DFT results

We ran r2SCAN meta-GGA on hexagonal Ba$_{2}$Sr$_{3}$GaAl$_{5}$ in No. 187 and found that its J$_{s}$ is 0.008 T and its degree of spin polarisation at the Fermi energy is -16 %.
When tetragonal Mn$_{4}$Co$_{5}$Ga(001) surface in No. 123 (Ga-terminated, with Co beneath) is calculated with r2SCAN meta-GGA, the WF is 3.88 eV.
We ran r2SCAN meta-GGA on rhombohedral CuZrNS in No. 166 and found that its minimum Zr–N interatomic distance is 2.15 angstrom and its minimum Cu–S interatomic distance is 2.33 angstrom.
We ran Hartree-Fock on a Sr$_{\mathrm{K}}$ center in monoclinic K$_{4}$AuCuAs$_{2}$ in No. 12 (1 out of 16) (remark: doubtful: the k-mesh, or the interpolation on it, may be too coarse) and found that its total spin magnetic moment of the cell is 1 μB.
When rhombohedral SrGe(BO$_{3}$)$_{2}$ in No. 148 is calculated with r2SCAN meta-GGA, the energy spacing of the two uppermost valence bands is 0.07 eV.
We ran r2SCAN+SOC on Rb2Ag2MgCl6 in R-3m and found that its spin splitting of the valence band is 0.00 meV, its VB spin-splitting coefficient α is 0.00 eV Å, its spin splitting Δ$_{CB}$ is 0.00 meV and its CB spin-splitting coefficient α is 0.00 eV Å.
When a Te$_{\mathrm{As}}$ center in monoclinic RhSbAs in No. 14 (in the growth regime where the defect forms most readily) is calculated with r2SCAN with HSE06 band edges (remark: further charges may be stable), the defect formation energy at mid-gap is 0.42 eV.
When triclinic Rb$_{2}$IClF$_{6}$ in No. 1 is calculated with r2SCAN meta-GGA, the average Bader volume per Rb atom is 27.5 Å^3, the average Bader volume per I atom is 12.3 Å^3, the average Bader volume per Cl atom is 35.4 Å^3 and the average Bader volume per F atom is 15.5 Å^3.
When trigonal NaBaPuCl$_{6}$ in No. 163 is calculated with r2SCAN+U, the E above hull is 41 meV/atom and the mass per unit volume is 3.53 g/cm^3.
We ran HSE06 hybrid DFT on a N$_{\mathrm{O}}$ center in anatase TiO$_{2}$ in No. 141 (remark: the host may rearrange around N_O(+7); N_O(+7) may not be converged) and found that its spin magnetic moment in the +7 charge state is 0 μB.
We ran r2SCAN meta-GGA on tetragonal MgAg$_{5}$Zn$_{4}$ in No. 123 and found that its modulus of elasticity in shear is 29.8 GPa, its elastic modulus is 81.1 GPa, its transverse contraction ratio is 0.36, its mass per unit volume is 8.57 g/cm^3, its K is 97.1 GPa and its universal anisotropy index A^U is 5.9.
We ran r2SCAN+U on monoclinic YVO$_{3}$ in No. 15 and found that its highest lattice vibrational frequency is 713 cm⁻¹, its highest LO phonon frequency at Γ is 712 cm⁻¹, its average phonon frequency is 348 cm⁻¹, its Debye temperature Θ$_{D}$ based on the mean phonon frequency ⟨ω⟩ is 667 K, its largest phonon band gap is 22 cm⁻¹ and its zero-point vibrational energy is 64.6 meV/atom.
When tetragonal Cd$_{2}$TeSe in No. 115 is calculated with r2SCAN and r2SCAN+rVV10 (remark: signs depend on the cell's orientation), the ionic Pockels coefficient r51 is -0.65 pm/V and the ionic Pockels coefficient r13 is -0.53 pm/V.
We ran r2SCAN+rVV10 on an amorphous solid of 50.0% As, 50.0% Se by atoms (remark: a learned potential made the glass) and found that its harmonic heat capacity at 100 K is 0.225 J g⁻¹ K⁻¹, its harmonic heat capacity at 150 K is 0.269 J g⁻¹ K⁻¹, its harmonic heat capacity at 200 K is 0.290 J g⁻¹ K⁻¹, its harmonic heat capacity at 250 K is 0.301 J g⁻¹ K⁻¹, its harmonic heat capacity at 300 K is 0.308 J g⁻¹ K⁻¹ and its harmonic heat capacity at 400 K is 0.315 J g⁻¹ K⁻¹.
When C22H36N4O12 in P-1 is calculated with r2SCAN+rVV10, the E above hull is 164 meV/atom, the cohesive energy is 4.59 eV per atom and the mass per unit volume is 1.46 g/cm^3.
When rhombohedral GaVF$_{6}$ in No. 148 (300 K) is calculated with r2SCAN+U, the median phonon MFP for thermal transport is 21 nm, the median phonon group velocity (heat-carrying modes) is 3.4 km/s and the median phonon lifetime (heat-carrying modes) is 6.1 ps.
We ran r2SCAN+rVV10 with HSE06 band edges on N on Se's site in AgGa2AsSe2 in I-4m2 and found that its no-phonon line energy for electron trapping by the defect in charge state 0 is 0.61 eV, its structural relaxation energy after a defect of charge 0 captures an electron is 0.12 eV, its peak photon energy emitted if electron capture by the 0 charge state is radiative is 0.48 eV and its emission bandwidth at 300 K for electron capture by a center of charge 0 is 0.19 eV.
We ran r2SCAN meta-GGA on MgNb2Co2 in P4/mbm and found that its Néel temperature T$_{N}$ is 314 K and its mean-field transition temperature T$_{MF}$ is 410 K.
When tetragonal CaY$_{2}$Sn$_{9}$ in No. 123 is calculated with r2SCAN meta-GGA, the electric field gradient (EFG) V$_{zz}$ at calcium nuclei is 0.36 ×10²¹ V/m², the calcium electric field gradient (EFG) asymmetry parameter is 0.00, the Ca quadrupolar coupling constant C$_{Q}$ (absolute value) is 0.352 MHz, the maximum calcium nuclear quadrupole resonance (NQR) frequency is 0.075 MHz, the electric field gradient (EFG) V$_{zz}$ at yttrium nuclei is -0.50 ×10²¹ V/m² and the yttrium electric field gradient (EFG) asymmetry parameter is 0.00.
When alpha-Ta2C in P-3m1 is calculated with HSE06 hybrid DFT, the density of states N(E) averaged over approximately E$_{F}$ ± 0.4 eV is 0.202 states/eV per atom, the Hill shear modulus is 154.9 GPa, the modulus of elasticity (Hill average) is 392.5 GPa, the elastic modulus C$_{11}$ is 508.6 GPa, the elastic modulus C$_{12}$ is 185.9 GPa and the elastic modulus C$_{13}$ is 147.7 GPa.
When a Hf$_{\mathrm{Zr}}$ center (next to 1 N and 3 O) in monoclinic Zr$_{8}$N$_{2}$O$_{3}$ in No. 12 (1 out of 16) is calculated with SOGGA, the density of states N(E) averaged over approximately E$_{F}$ ± 0.4 eV is 0.456 states/eV per atom.
We ran r2SCAN+rVV10 on triclinic C$_{7}$H$_{15}$N$_{3}$O$_{6}$ in No. 1 and found that its 2p-projected electron count per N site in the occupied bands is 4.0 and its occupied N 2p band centre relative to the VBM is -5.76 eV.
We ran r2SCAN meta-GGA on monoclinic LaRuZn$_{3}$ in No. 11 and found that its electric field gradient (EFG) V$_{zz}$ at lanthanum nuclei is 14.7 ×10²¹ V/m², its lanthanum electric field gradient (EFG) asymmetry parameter is 0.22, its La quadrupolar coupling constant C$_{Q}$ (absolute value) is 73.4 MHz, its maximum lanthanum nuclear quadrupole resonance (NQR) frequency is 15.6 MHz, its electric field gradient (EFG) V$_{zz}$ at ruthenium nuclei is 9.98 ×10²¹ V/m² and its ruthenium electric field gradient (EFG) asymmetry parameter is 0.51.
We ran r2SCAN meta-GGA on orthorhombic Ba$_{2}$YCu$_{3}$O$_{6}$F in No. 47 and found that its V/N is 13.7 Å3/atom.